DFT results

triclinic Sn₃Ge₄ (space group P-1, No. 2), neutral Sn vacancy (site 3 of 3), calculated in a cell of 28 atoms by HSE06 => electronic density of states near the Fermi level (within about 0.4 eV) 0.191 states/eV per atom
monoclinic ZrO₂, defect pair of an interstitial H atom and Zr-site Si by PBE0 (remark: a level of Si_Zr–H_i may be missing) => ε(1+/1-) − E_v 3.89 eV